First-principles data

At the r2SCAN+U+rVV10 level, CuW2Cl10 (P-1) shows an electron occupation of the 3d subshell per copper atom of 9.4, a centroid of the occupied Cu 3d PDOS (E_VBM = 0) of -2.71 eV, an electron occupation of the 5d subshell per tungsten atom of 4.2, an electron occupation of the 3p subshell per chlorine atom of 5.4 and a centroid of the occupied Cl 3p PDOS (E_VBM = 0) of -3.32 eV.
At the r2SCAN+rVV10 level, Ba2GeBi5 (I4mm) shows an electron occupation of the 6s subshell per bismuth atom of 1.9, a band center ε_6s − E_F of occupied Bi states of -10.78 eV, an electron occupation of the 6p subshell per bismuth atom of 3.5 and a band center ε_6p − E_F of occupied Bi states of -2.41 eV.
According to r2SCAN meta-GGA, Cu6MgS6 (R-3m) has an electron occupation of the 3d subshell per copper atom of 9.7, a band center ε_3d − E_F of occupied Cu states of -2.26 eV, an electron occupation of the 3p subshell per sulfur atom of 4.9 and a band center ε_3p − E_F of occupied S states of -4.12 eV.
According to r2SCAN meta-GGA, YVRh2Bi2 (Pmn21) has an electron occupation of the 6s subshell per bismuth atom of 1.6, a centroid of the occupied Bi 6s PDOS (E_VBM = 0) of -11.32 eV, an electron occupation of the 6p subshell per bismuth atom of 3.5 and a centroid of the occupied Bi 6p PDOS (E_VBM = 0) of -3.07 eV.
According to r2SCAN meta-GGA, Sr3Zn2In9 (Immm) has an electron occupation of the 3d subshell per zinc atom of 10, a band center ε_3d − E_F of occupied Zn states of -7.60 eV, an electron occupation of the 5s subshell per indium atom of 1.2, a band center ε_5s − E_F of occupied In states of -5.71 eV, an electron occupation of the 5p subshell per indium atom of 2.4 and a band center ε_5p − E_F of occupied In states of -2.85 eV.
According to r2SCAN+rVV10, C4H14CdCl2N2O5S (P21) has an electron occupation of the 2p subshell per carbon atom of 2.9, a centroid of the occupied C 2p PDOS (E_VBM = 0) of -4.82 eV, an electron occupation of the 2p subshell per oxygen atom of 4.9, a centroid of the occupied O 2p PDOS (E_VBM = 0) of -2.70 eV, an electron occupation of the 3p subshell per sulfur atom of 1.2 and a centroid of the occupied S 3p PDOS (E_VBM = 0) of -5.71 eV.
According to r2SCAN meta-GGA, LuBiO4 (P21/c) has an electron occupation of the 5d subshell per lutetium atom of 1.1, a centroid of the occupied Lu 5d PDOS (E_VBM = 0) of -2.40 eV, an electron occupation of the 4f subshell per lutetium atom of 14, a centroid of the occupied Lu 4f PDOS (E_VBM = 0) of -1.55 eV, an electron occupation of the 6s subshell per bismuth atom of 1.0 and a centroid of the occupied Bi 6s PDOS (E_VBM = 0) of -8.70 eV.
At the r2SCAN+rVV10 level, Rb3TlAt4 (I4/mmm) shows an electron occupation of the 4p subshell per rubidium atom of 6.0, a centroid of the occupied Rb 4p PDOS (E_VBM = 0) of -10.24 eV, an electron occupation of the 6s subshell per thallium atom of 2.0, a centroid of the occupied Tl 6s PDOS (E_VBM = 0) of -4.22 eV, an electron occupation of the 6p subshell per thallium atom of 1.0 and a centroid of the occupied Tl 6p PDOS (E_VBM = 0) of -2.14 eV.
According to r2SCAN+U+rVV10, MnH10C8O12 (P-1) has an electron occupation of the 3d subshell per manganese atom of 5.2, a centroid of the occupied Mn 3d PDOS (E_VBM = 0) of -1.98 eV, an electron occupation of the 1s subshell per hydrogen atom of 0.4, a centroid of the occupied H 1s PDOS (E_VBM = 0) of -8.46 eV, an electron occupation of the 2p subshell per carbon atom of 2.2 and a centroid of the occupied C 2p PDOS (E_VBM = 0) of -6.43 eV.
At the r2SCAN meta-GGA level, MgAg6Ga4 (P-6m2) shows an electron occupation of the 4d subshell per silver atom of 9.8, a band center ε_4d − E_F of occupied Ag states of -5.37 eV, an electron occupation of the 4s subshell per gallium atom of 1.4, a band center ε_4s − E_F of occupied Ga states of -6.46 eV, an electron occupation of the 4p subshell per gallium atom of 2.5 and a band center ε_4p − E_F of occupied Ga states of -3.37 eV.
At the r2SCAN meta-GGA level, Cu5Ag2 (I4/mmm) shows an electron occupation of the 3d subshell per copper atom of 9.8, a band center ε_3d − E_F of occupied Cu states of -2.89 eV, an electron occupation of the 4d subshell per silver atom of 9.9 and a band center ε_4d − E_F of occupied Ag states of -5.01 eV.
According to r2SCAN meta-GGA, PdZnIn (Cmcm) has an electron occupation of the 5p subshell per indium atom of 2.4 and a band center ε_5p − E_F of occupied In states of -3.35 eV.